Calculated properties

Within r²SCAN, V2AmBiO8 in I-4m2 is found to have an electron effective mass along c of 25 m₀. Ni2RhFe(100) surface in I4/mmm (slab thickness = 5.3 Å) was studied in HSE12s, where its DOS within ~0.2 eV of EF equals 0.210 states/eV per atom, its spin polarization P close to the Fermi level equals -3.20 % and its largest local spin magnetic moment μ_spin equals 3.689 μB. The (100) surface of RbZnInAs2 in C2/m (6.7 Å film) was studied in r²SCAN, where its surface formation energy equals 0.37 J m-2. Ga2MnMg6 in Cm was studied in r²SCAN, where its net magnetization equals 0.00 Bohr magnetons per atom.